First-principles data

r2SCAN meta-GGA run on Ca2NiSn2 (space group C2/m) finished: worst-axis resistivity scaling figure of merit ρ_0 × λ = 43.0 ×10⁻¹⁶ Ω m²